At the DFT-r2SCAN level, the (0001) surface of Mn3Ru3ZnP4 (P-6m2) (ending in Ru3P3 over Mn3ZnP and, on the other side, ending in Mn3ZnP over Ru3P3) shows a surface energy averaged over both terminations of 1.59 J m-2 and an average isotropic surface stress (positive = tensile) of -1.0 N/m. At the DFT-r2SCAN level, ScPtGa (Pnma) shows a volume-specific absorption cross-section σ_abs/V of a small sphere in H₂O (400–700 nm) of 17 μm²/μm³ and a volume-specific absorption cross-section σ_abs/V of a small sphere in H₂O (700–1350 nm) of 7.5 μm²/μm³. According to DFT-HSE06, the Se self-interstitial in rhombohedral CdZn4Se5 (R3m) has a (+1/0) CTL above the VBM of 0.36 eV and a (+1/0) CTL below the CBM of 1.55 eV. At the r²SCAN+rVV10 level, triclinic C7H16AgN3O4 (P-1) shows an E_hull of 281 meV per atom, an E_coh of 4.15 eV/atom and a theoretical density of 2.11 g/cm3. At the PBEsol + SOC level, orthorhombic Hf2TiN (Immm) shows a resistivity at 300 K with current parallel to a of 18 μΩ·cm, a resistivity ρb at T = 300 K of 44 μΩ·cm and a ρ (I ∥ c) at 300 K of 38 μΩ·cm. At the DFT-r2SCAN level, niccolite (NiAs) shows a formation energy from the elements of -0.29 eV/atom. Experiment gives NiAs (P63/mmc) a formation enthalpy of -72 kJ/mol (hexagonal, 298 K). At the r²SCAN+rVV10 level, orthorhombic K4ICl3 (Cmmm) shows an average electron effective mass of 0.43 mₑ. According to DFT-r2SCAN, rhombohedral ScAu4ZnAl2 (R-3m) has a Sc-site Vzz of -0.22 ×10²¹ V/m², a quadrupole asymmetry parameter for scandium of 0.00, a magnitude of the Sc quadrupole coupling constant of 1.19 MHz, a frequency of the uppermost Sc NQR line of 0.256 MHz, a Zn-site Vzz of 1.30 ×10²¹ V/m² and a quadrupole asymmetry parameter for zinc of 0.00. At the DFT-r2SCAN level, Sr2YPd4Sb3 (P-4m2) shows an unscreened Drude plasma frequency ħω_p of 3.05 eV, a lowest bare plasma energy over all polarisations of 2.55 eV, an energy of the lowest plasmon mode of 12.77 eV, a solar absorptance of an opaque sample of 53 %, a daylight transmission at 10 nm thickness of 42 % and a width of the hyperbolic region of 0.00 eV. According to r²SCAN+rVV10, PrTbYb2S6 (P21/m) (at 600 K) has a phonon thermal conductivity of 2.2 W/(m·K), a κL (isotopically pure) of 2.2 W/(m·K), a phonon thermal conductivity κph in grains of size 100 nm of 1.6 W/(m·K), a phonon thermal diffusivity of 1.2 mm²/s, a heat capacity at constant volume (Cv) of 1.76 MJ/(m³ K) and a heat-capacity-weighted relative anharmonic linewidth (% of phonon frequency) of 2.7. At the DFT-HSE06 level, Ba3ZrRu2O9 (P63/mmc) shows a smallest principal electron effective mass of 0.99 mₑ, a conduction-band effective mass along the heaviest axis of 1.6 mₑ, an electron density-of-states effective mass of 0.81 mₑ, an effective DOS Nc (T = 300 K) of 1.8e+19 cm⁻³, a hole effective mass of 2.4 mₑ and a hole effective mass along the lightest direction of 2.2 mₑ. At the isotropic Eliashberg theory in r²SCAN level, ZnAl (R-3m) shows an isotropic Eliashberg Tc (r2SCAN, SOC-corrected where applicable) of 0.5 K. At the DFT-r2SCAN level, orthorhombic CaPd2Al5 (Immm) shows a reflection dip wavelength λ_dip of 570 nm and a minimum reflectance of the dip of 52 %. According to DFT-r2SCAN, orthorhombic Nb5NiRu6 (Immm) has a lightness (L*) of 82, an a* coordinate in CIELAB color space of 0.00, a b* (CIELAB color) of -2 and a C* (CIELAB color) of 2. According to DSH, cubic AlP has a calculated Eg^dir of 4.295 eV. When AlP (F-43m) is measured, the smallest direct gap is 3.6 eV (298 K, at zone centre). At the DFT-r2SCAN level, tetragonal MnNi9Ga2 (P4/mmm) shows an elastic stiffness C11 of 266 GPa, an elastic stiffness C12 of 161 GPa, an elastic stiffness C13 of 160 GPa, an elastic stiffness C33 of 260 GPa, an elastic stiffness C44 of 133 GPa and an elastic stiffness C66 of 136 GPa.